Simulation summary

tetragonal Cu4Zr3Si6 [I4/mmm]
functional: r2SCAN meta-GGA
vibrational entropy (50 K): 16 J/(mol K)
vibrational entropy (100 K): 82 J/(mol K)
vibrational entropy (200 K): 224 J/(mol K)
vibrational entropy (298 K): 333 J/(mol K)
vibrational entropy (600 K): 546 J/(mol K)
vibrational entropy (1000 K): 708 J/(mol K)

Pd4S [P-421c]
functional: r2SCAN meta-GGA
vibrational entropy (50 K): 22.5 J/(mol K)
vibrational entropy (100 K): 68.5 J/(mol K)
vibrational entropy (200 K): 138.5 J/(mol K)
vibrational entropy (298 K): 184.5 J/(mol K)
vibrational entropy (600 K): 269.5 J/(mol K)
vibrational entropy (1000 K): 332.5 J/(mol K)
experimental value: standard entropy 180 J/(mol K) (298 K)

BaGe3 [P63/mmc]
functional: r2SCAN meta-GGA
vibrational entropy (50 K): 30.0 J/(mol K)
vibrational entropy (100 K): 75.6 J/(mol K)
vibrational entropy (200 K): 136.4 J/(mol K)
vibrational entropy (298 K): 174.8 J/(mol K)
vibrational entropy (600 K): 243.2 J/(mol K)
vibrational entropy (1000 K): 294.0 J/(mol K)

tetragonal ZnMgO2 [I-42d]
functional: r2SCAN meta-GGA
vibrational entropy (50 K): 4.0 J/(mol K)
vibrational entropy (100 K): 16.8 J/(mol K)
vibrational entropy (200 K): 46.0 J/(mol K)
vibrational entropy (298 K): 73.2 J/(mol K)
vibrational entropy (600 K): 132.8 J/(mol K)
vibrational entropy (1000 K): 181.6 J/(mol K)

C7H10O5 [P1]
functional: r2SCAN+rVV10
vibrational entropy (50 K): 31 J/(mol K)
vibrational entropy (100 K): 73 J/(mol K)
vibrational entropy (200 K): 141 J/(mol K)
vibrational entropy (298 K): 200 J/(mol K)
vibrational entropy (600 K): 376 J/(mol K)
vibrational entropy (1000 K): 568 J/(mol K)

Ca3Sc2Si3O12 [Ia-3d]
functional: r2SCAN meta-GGA
vibrational entropy (50 K): 8 J/(mol K)
vibrational entropy (100 K): 50 J/(mol K)
vibrational entropy (200 K): 176 J/(mol K)
vibrational entropy (298 K): 298 J/(mol K)
vibrational entropy (600 K): 578 J/(mol K)
vibrational entropy (1000 K): 816 J/(mol K)

rhombohedral AcNaPo2 [R-3m]
functional: r2SCAN+rVV10
vibrational entropy (50 K): 47.6 J/(mol K)
vibrational entropy (100 K): 101.6 J/(mol K)
vibrational entropy (200 K): 166.4 J/(mol K)
vibrational entropy (298 K): 205.6 J/(mol K)
vibrational entropy (600 K): 274.8 J/(mol K)
vibrational entropy (1000 K): 325.6 J/(mol K)

rhombohedral CrRb3Cl6 [R-3c]
functional: r2SCAN+U+rVV10
vibrational entropy (50 K): 63 J/(mol K)
vibrational entropy (100 K): 158 J/(mol K)
vibrational entropy (200 K): 298 J/(mol K)
vibrational entropy (298 K): 390 J/(mol K)
vibrational entropy (600 K): 559 J/(mol K)
vibrational entropy (1000 K): 686 J/(mol K)

BaMg2BiSb [P3m1]
functional: r2SCAN+rVV10
vibrational entropy (50 K): 33.0 J/(mol K)
vibrational entropy (100 K): 83.5 J/(mol K)
vibrational entropy (200 K): 155.5 J/(mol K)
vibrational entropy (298 K): 202.0 J/(mol K)
vibrational entropy (600 K): 287.0 J/(mol K)
vibrational entropy (1000 K): 350.5 J/(mol K)

gillardite (Cu3NiO6H6Cl2)
functional: r2SCAN+U
vibrational entropy (50 K): 22 J/(mol K)
vibrational entropy (100 K): 77 J/(mol K)
vibrational entropy (200 K): 194 J/(mol K)
vibrational entropy (298 K): 293 J/(mol K)
vibrational entropy (600 K): 517 J/(mol K)
vibrational entropy (1000 K): 707 J/(mol K)

orthorhombic Pt2NiMgO6 [Cmmm]
functional: r2SCAN+U
vibrational entropy (50 K): 8 J/(mol K)
vibrational entropy (100 K): 34 J/(mol K)
vibrational entropy (200 K): 98 J/(mol K)
vibrational entropy (298 K): 159 J/(mol K)
vibrational entropy (600 K): 303 J/(mol K)
vibrational entropy (1000 K): 422 J/(mol K)

PSe [P21/c]
functional: r2SCAN+rVV10
vibrational entropy (50 K): 11.8 J/(mol K)
vibrational entropy (100 K): 26.0 J/(mol K)
vibrational entropy (200 K): 48.8 J/(mol K)
vibrational entropy (298 K): 65.6 J/(mol K)
vibrational entropy (600 K): 98.4 J/(mol K)
vibrational entropy (1000 K): 123.4 J/(mol K)